According to DFT-r2SCAN, TlReO₄ (#141) has a total spin moment of 0.00 μB per formula unit.

At the r²SCAN+rVV10 level, ZnZrNb₂O₈ (#3) shows a total spin moment of 0.00 μB per formula unit.

According to r²SCAN+U, Ce₃O₄Te (#123) has a total spin moment of 2.0 μB per formula unit.

At the r²SCAN+U level, CuBe₂AlO₄ (#164) shows a total spin moment of 0.00 μB per formula unit.

At the DFT-r2SCAN level, ScNiGa₂ (#63) shows a total spin moment of 0.00 μB per formula unit.

At the DFT-r2SCAN level, Gd₂BeO₄ (#62) shows a total spin moment of 0.00 μB per formula unit.

At the DFT-r2SCAN level, LiNiRhO₄ (#74) (remark: other calculations of this phase find no net moment) shows a total spin moment of 1.99 μB per formula unit.

According to DFT-r2SCAN, LiGa (#194) has a total spin moment of 0.00 μB per formula unit.

At the r²SCAN+U level, Cu₃NiO₄ (#2) shows a total spin moment of 0.33 μB per formula unit.

At the DFT-r2SCAN level, Ra₂Ba₂Ta₂O₉ (#194) shows a total spin moment of 0.00 μB per formula unit.

At the AM05 level, LaVO3 (Pm-3m) (remark: doubtful; another spin order may be lower) shows a total spin moment of 0.55 μB per formula unit.

At the DFT (LDA) level, PbO-type FeTe (remark: other calculations of this phase find no net moment) shows a total spin moment of 2.30 μB per formula unit.